Crystal, Symmetry, Case, Theory, Remark, Result
LiMoS2, P-1, -, HSE06 + SOC, -, "undoped conductivity over relaxation time (best conducting, 900 K) 0.0015 ×10¹⁸ per Ω m s; undoped conductivity over relaxation time (second, 900 K) 0.00064 ×10¹⁸ per Ω m s; undoped conductivity over relaxation time (third, 900 K) 0.00024 ×10¹⁸ per Ω m s"
K6MnTe4, P63mc, -, r2SCAN+rVV10, -, vibrational free energy (50 K) 17 meV/atom; vibrational free energy (100 K) 9 meV/atom; vibrational free energy (200 K) -22 meV/atom; vibrational free energy (298 K) -64 meV/atom; vibrational free energy (600 K) -239 meV/atom; vibrational free energy (1000 K) -531 meV/atom
F4P, P1, keeping the AsF4 lattice, r2SCAN+D3(BJ), doubtful, mean electron effective mass 1.70 m_e
BrCN, Pmmn, at 1.5 GPa, rVV10, doubtful, hole mass (harmonic mean over directions) 1.372 m_e
MnRuW2, Fm-3m, -, r2SCAN+SOC, -, "density of states within about 0.2 eV of the Fermi level 1.013 states/eV per atom; largest spin moment on one atom 2.491 μB; largest orbital moment on one atom, in size 0.049 μB"
Ba5Sr3, Pmm2, -, r2SCAN, -, mean Bader charge (Ba) 0.17 e; mean Bader charge (Sr) -0.10 e
InNa2PaTe4, P2/m, -, HSE06, -, calculated band gap 0.0 eV
Ca3CeNp2P6, C2/m, -, r2SCAN, -, magnetisation 0.24 T